{"formula": "Tl₂UGeS₄", "sg": "P2/m", "xc": "r²SCAN+rVV10", "DOS effective mass md* of the conduction band [m0]": 2.1, "300 K effective density of conduction-band states NC [cm^-3]": 7.8e+19, "splitting between the lowest CB and the next like-spin CB [eV]": 0.03, "hole effective mass [m0]": 1.7, "mh* (DOS) [m0]": 4.8, "effective DOS Nv (T = 300 K) [cm^-3]": 2.7e+20}
{"formula": "InGa₄N₂As₃", "sg": "Imm2", "xc": "DFT-r2SCAN", "cell volume per atom [Å³ per atom]": 18}
{"formula": "RbCu2UBr8", "sg": "P-1", "xc": "r²SCAN+U", "magnitude of the Cu spin magnetic moment with spin-orbit coupling [μB]": 0.28, "magnitude of the U spin magnetic moment with spin-orbit coupling [μB]": 1.82, "net spin moment with SOC [μB per formula unit]": 0.91}
{"formula": "Li₂CaB₃", "sg": "Cmcm", "xc": "DFT-r2SCAN", "energy width of the hyperbolic regime [eV]": 2.85, "CIELAB chroma C*ab": 2, "CIELAB lightness": 71, "a* (redness/greenness)": -2, "b* value": -1, "minimum plasma energy over polarizations [eV]": 2.10}
{"formula": "SnWMoS₆", "case": "nanosheet", "xc": "DFT-HSE06", "CBM depth below vacuum [eV]": 5.3}
{"formula": "LaPtCuSn₂", "sg": "P2₁/m", "xc": "DFT-r2SCAN", "C_abs/V of a small sphere in water (400–700 nm) [μm²/μm³]": 18, "C_abs/V of a small sphere in water (700–1350 nm) [μm²/μm³]": 8.0}
{"formula": "VFe₃B₄", "sg": "P4̄m2", "xc": "DFT-r2SCAN", "density [g/cm³]": 6.51, "decomposition energy (negative if stable) [meV/atom]": 32, "cohesive energy per atom [eV per atom]": 5.85, "electronic density of states at the Fermi level N(EF) [per eV per atom]": 0.40}
{"formula": "WRu₂Ir", "sg": "Ama2", "xc": "DFT-r2SCAN", "dip position in the reflection spectrum [nm]": 670, "reflectance at the dip [%]": 59}
{"formula": "CdIn₂GeAs₄", "sg": "I4̄2m", "xc": "r²SCAN+rVV10", "average Bader charge of Cd [e]": 0.56, "average Bader charge of In [e]": 0.82, "average Bader charge of Ge [e]": 0.57, "average Bader charge of As [e]": -0.69}
{"formula": "LaCO3F", "sg": "P-62m", "case": "+2.4% shear strain between [0001] and [11-20]", "xc": "HSE06+BSE", "remark": "doubtful", "binding energy of the lowest zero-momentum exciton [eV]": 1.604, "energy of the lowest optically active exciton [eV]": 5.548, "n(589 nm) with excitonic effects": 1.783}
{"formula": "Zn2SiO4-III", "sg": "Pnma", "xc": "DFT-r2SCAN", "bulk modulus [GPa]": 87}
{"formula": "Mn3Pt2Ni5", "sg": "Pmmm", "case": "(110) surface, 4.2 Å film", "xc": "HSE03", "computed electronic band gap [eV]": 0.0}
{"formula": "Ga5P2AsSb2", "sg": "Imm2", "xc": "MACE-MPA-0 (machine-learned potential)", "remark": "without LO-TO splitting", "highest optical phonon frequency at Γ [cm^-1]": 328}
{"formula": "TiCoNi₂", "sg": "I4/mmm", "xc": "DFT-r2SCAN", "ε″ (interband, 0.5 eV)": 15, "ε″ (interband, 0.75 eV)": 23, "ε″ (interband, 1 eV)": 26, "ε″ (interband, 1.25 eV)": 31, "ε″ (interband, 1.5 eV)": 34, "ε″ (interband, 2 eV)": 33}
{"formula": "NbCoPd₇", "sg": "Imm2", "case": "double counting: fixed, bands: r2scan, kelvin: 600", "xc": "r²SCAN+DMFT at 600 K with a fixed double counting, paramagnetic", "DMFT gap in the paramagnetic phase [eV]": 0.0, "maximum single-axis long-lived local moment of the paramagnetic phase from DMFT [μB]": 1.60, "maximum instantaneous local moment along a single axis (DMFT) [μB]": 1.86}
{"formula": "VIr₂Te₄Se₂", "sg": "Cm", "xc": "DFT-r2SCAN", "D(E) averaged from about 0.4 eV below to about 0.4 eV above EF [states/eV per atom]": 0.408, "spin polarisation in the vicinity of the Fermi level [%]": 13.09, "maximum local spin moment [μB]": 2.046}